Simulation summary

orthorhombic CaRbCsBrI3 [Imm2, #44] was studied in DFT-LDA, where its unit-cell volume equals 591.7 Å³ and its number of atoms in the cell equals 14.
Within r2SCAN meta-GGA, trigonal W7Ti3N12 [P-31m, #162] is found to have a unit-cell volume of 225.9 Å³, a number of formula units Z of 1 and a volume per atom of 10.27 Å³.
MgZn4Te5 [I-4] was studied in r2SCAN+rVV10, where its unit-cell volume equals 582.6 Å³ and its number of formula units Z equals 2.
Within r2SCAN+rVV10, cubic InRu4Ti [F-43m, #216] is found to have a unit-cell volume (Z = 4) of 371.9 Å³ and a volume per atom of 15.50 Å³.
Within r2SCAN meta-GGA, monoclinic BiCs2SbO4 [C2, #5] is found to have a unit-cell volume of 388.6 Å³ and a number of formula units Z of 2.
Within DFT (PBE), tetragonal SnCa3Cs2Sb4 [P42/mcm, #132] is found to have a unit-cell volume of 864.8 Å³, a number of atoms in the cell of 20 and a volume per atom of 43.24 Å³.
Within r2SCAN meta-GGA, cubic VNa7O6 [P213, #198] is found to have a unit-cell volume (56 atoms) of 779.0 Å³.
Within DFT (PBE), tetragonal AlW2Si3 [P4mm, #99] is found to have a unit-cell volume (6 atoms) of 84.49 Å³.
Within r2SCAN meta-GGA, tetragonal ZnPtMg2Sr [I4mm, #107] is found to have a unit-cell volume (Z = 2) of 228.5 Å³.
Within r2SCAN+SOC, Sc6Al2N [Fm-3m] is found to have a unit-cell volume (Z = 4) of 696.9 Å³ and a volume per atom of 19.36 Å³.
Within PET-OMAD-S (machine-learned potential), In2Ga2AlSb5 [R3m] is found to have a unit-cell volume (hexagonal axes) of 931.2 Å³ and a number of formula units Z of 3.
rhombohedral InSbSe2Te [R3m, #160] was studied in PBE+D3(BJ), where its unit-cell volume (hexagonal axes) equals 407.9 Å³ and its number of formula units Z equals 3.